[HSE06 + spin-orbit coupling] Ge–GaAs0.0625P0.8125Sb0.125 heterointerface on Ge(110): VBM of Ge relative to GaAs0.0625P0.8125Sb0.125 = 0.640 eV, calculated band gap E_g of Ge = 0.716 eV, calculated band gap E_g of GaAs0.0625P0.8125Sb0.125 = 1.579 eV
[a dielectric-dependent hybrid + spin-orbit coupling] KNbO3–La0.5Y0.5InO3 heterointerface on La0.5Y0.5InO3(001): VBM of KNbO3 relative to La0.5Y0.5InO3 = 0.225 eV, calculated band gap E_g of KNbO3 = 2.750 eV, calculated band gap E_g of La0.5Y0.5InO3 = 4.759 eV
[a dielectric-dependent hybrid + spin-orbit coupling] β-Ga2O3/β-Al1.25Ga0.75O3 on β-Al0.5Ga1.5O3(010) (remark: this method failed a lab check: barrier for holes): VBM of β-Ga2O3 relative to β-Al1.25Ga0.75O3 = 0.041 eV
[HSE06 + spin-orbit coupling] In0.6875Ga0.3125As0.6875Sb0.3125–CdSe heterointerface on InAs(110): VBM of In0.6875Ga0.3125As0.6875Sb0.3125 relative to CdSe = 1.090 eV, calculated band gap E_g of In0.6875Ga0.3125As0.6875Sb0.3125 = 0.182 eV, calculated band gap E_g of CdSe = 1.382 eV
[HSE06 + spin-orbit coupling] Al0.5625Ga0.4375N/Al0.0625Ga0.9375N on AlN(0001) (remark: this method failed a lab check: barrier for holes): VBM of Al0.5625Ga0.4375N relative to Al0.0625Ga0.9375N = -0.465 eV
[HSE06 + spin-orbit coupling] GaN–In0.125Ga0.875N heterointerface on In0.25Ga0.75N(0001) (remark: this method failed a lab check: barrier for holes): VBM of GaN relative to In0.125Ga0.875N = 0.0153 eV
[a dielectric-dependent hybrid + spin-orbit coupling] β-Al1.5Ga0.5O3–β-Al0.25Ga1.75O3 heterointerface on β-Al0.25Ga1.75O3(010) (remark: this method failed a lab check: barrier for holes): VBM of β-Al1.5Ga0.5O3 relative to β-Al0.25Ga1.75O3 = -0.178 eV
[a dielectric-dependent hybrid + spin-orbit coupling] Sr0.5Pb0.5ZrO3–SrSnO3 heterointerface on PrScO3(001): VBM of Sr0.5Pb0.5ZrO3 relative to SrSnO3 = 1.53 eV, calculated band gap E_g of Sr0.5Pb0.5ZrO3 = 4.13 eV, calculated band gap E_g of SrSnO3 = 4.33 eV
[a dielectric-dependent hybrid + spin-orbit coupling] La0.5Bi0.5GaO3–KNbO3 heterointerface on KNbO3(001): VBM of La0.5Bi0.5GaO3 relative to KNbO3 = 0.507 eV, calculated band gap E_g of La0.5Bi0.5GaO3 = 4.118 eV, calculated band gap E_g of KNbO3 = 2.889 eV
[a dielectric-dependent hybrid + spin-orbit coupling] SrZrO3/PbHfO3 on PbHfO3(001): VBM of SrZrO3 relative to PbHfO3 = -1.219 eV, calculated band gap E_g of SrZrO3 = 5.925 eV, calculated band gap E_g of PbHfO3 = 3.484 eV
[HSE06 + spin-orbit coupling] InAs–Hg0.3125Mg0.6875S0.5Te0.5 heterointerface on GaSb(110): VBM of InAs relative to Hg0.3125Mg0.6875S0.5Te0.5 = 0.556 eV, calculated band gap E_g of InAs = 0.253 eV, calculated band gap E_g of Hg0.3125Mg0.6875S0.5Te0.5 = 1.617 eV
[HSE06 + spin-orbit coupling] In0.75Ga0.25As0.75Sb0.25–InP0.6875Sb0.3125 heterointerface on GaSb(001): VBM of In0.75Ga0.25As0.75Sb0.25 relative to InP0.6875Sb0.3125 = 0.086 eV